DFT results

Compound & Space group & Theory & Result \\
\hline
orthorhombic Ce6CoSi3 (cerium cobalt silicide) & Immm & r²SCAN & mass per unit volume 6.68 g cm⁻³; cohesive energy (E_coh) 4.71 eV/atom; DOS at the Fermi level 1.46 per eV per atom \\
tetragonal Cs5CoCl4F4 & P4/mmm & r²SCAN+U & mass per unit volume 4.18 g cm⁻³; energy relative to the most stable decomposition products 6 meV/atom \\